MACE-MPA-0 (machine-learned potential) run on ordered PtGe0.5Si0.5 (Pmc21, #26) finished: cell volume = 127.7 Å³, number of atoms in the cell = 8
HSE run on AgTaZr (P4/nmm, #129) finished: unit cell volume = 115.6 Å³, number of atoms in the cell = 6, volume per atom = 19.27 Å³
GGA-PBEsol run on tetragonal BaO2 (I4/mmm, #139) finished: cell volume = 96.14 Å³, number of atoms in the cell = 6, volume per atom = 16.02 Å³
GGA-PBEsol run on FeSi-type MnSi finished: unit cell volume = 89.36 Å³, number of atoms in the cell = 8